Computed values

crystal; symmetry; case; theory; remark; result
Cu2ZnSiS4(110) deposited on HfSiO4(110); -; -; r2SCAN+rVV10; -; "W_sep 0.533 J/m²; shortest interfacial contact distance 2.04 Å; interface dipole Δ 0.199 eV"
CsUNb2O8; P-3m1; -; r2SCAN+U; -; "shortest Nb–O distance 1.74 Å; shortest U–O distance 2.14 Å; shortest Cs–O distance 3.31 Å"
EuCaP2O7; P-1, no. 2; -; DFT (r2SCAN); -; "energy above the convex hull 9 meV atom⁻¹; atomisation energy per atom 5.79 eV per atom; density 4.19 g/cm³"
Al10Co2La; Cmcm, no. 63; -; DFT (r2SCAN); -; "11 component of the elastic stiffness tensor in Voigt notation 220 GPa; 12 component of the elastic stiffness tensor in Voigt notation 60.7 GPa; 13 component of the elastic stiffness tensor in Voigt notation 67.2 GPa; 22 component of the elastic stiffness tensor in Voigt notation 223 GPa; 23 component of the elastic stiffness tensor in Voigt notation 53.9 GPa; 33 component of the elastic stiffness tensor in Voigt notation 200 GPa"
gallium(III) nitride (GaN); -; S at the N position next to Sn at the Ga position; DFT (r2SCAN); -; pair binding energy (S_N[+] + Sn_Ga[+] → (S_N–Sn_Ga)[2+], positive if bound) -0.89 eV
amorphous Hf2Si2O5N2; -; Sn on Si's site; hybrid DFT (HSE06); "this method failed its lab check in oxides; a learned potential made the glass"; "σ[ε(0/-1)] over sites, level referenced to the VBM 0.78 eV; σ[ε(-1/-2)] over sites, level referenced to the VBM 0.78 eV; σ[ε(0/-2)] over sites, level referenced to the VBM 0.72 eV"
triclinic magnesium pyroborate; -; interstitial Mg, in the growth environment that most promotes this defect; r2SCAN with HSE06 band edges; -; "E_f(q = +2, EF = E_VBM) -4.73 eV; E_f(q = 0, EF = E_VBM) 5.31 eV"
Ni3Y2P4; P-4m2, no. 115; -; DFT (r2SCAN); -; "average atomic basin volume of yttrium from Bader analysis 14.0 Å³; average atomic basin volume of nickel from Bader analysis 11.9 Å³; average atomic basin volume of phosphorus from Bader analysis 18.1 Å³"